At the r²SCAN level, Ce3 Rh2 Si2 (Pbcm) shows a magnetic moment of 0.0 Bohr magnetons per atom.
According to HSE, a Co_i center in amorphous silicon-nitrogen-oxygen (36.4 at.% Si, 18.2 at.% N and 45.5 at.% O) (mean over sites) (remark: this method failed its lab check in oxides; a learned potential made the glass; HSE06 spreads holes too much in silica) has a defect U_eff, charge state +1 of 1.88 eV.
According to HSE06+D3(BJ), O3 S1 (P2_1/c) (+1.5% biaxial strain in the (001) plane) has a lowest zone-center optical phonon frequency (negative if imaginary) of 40.29 1/cm.
At the HSE level, N substituting for O (site 2 of 2) in Na2TiTeO6 (R3) (1 in 18) shows a lattice parameter a of 5.215 Å, a lattice parameter c of 15.96 Å, an avg. dopant–NN distance (2 neighbors) of 2.034 Å and a ΔV_atom/V_atom of 1.115 %.
At the r2SCAN+rVV10 shifted to the HSE06 gap level, AlH2P3O10·2H2O (P2/c) shows an index of refraction at 589 nm for light polarized 7° from the c-axis of 1.52, a refractive index at 589 nm for light polarized almost perpendicular to the bc plane of 1.54 and a refractive index n_b at 589 nm of 1.56.
At the r2SCAN+U level, Mn1 O11 P3 Sr2 (P2_1/c) shows a Weiss temperature θ_W of 7.9 K.
At the GGA-PBEsol level, F6 K1 Sb1 (R-3) shows a lowest zone-center optical phonon frequency (negative if imaginary) of 55.76 1/cm, a one-third of the trace of the high-frequency dielectric tensor of 2.054, a long-wavelength refractive index n_∞ averaged over polarisation directions of 1.433 and an optical birefringence (extraordinary minus ordinary) of 0.013.
According to r²SCAN, Au1 C2 Li1 (P-6m2) has a bulk modulus B of 56 GPa.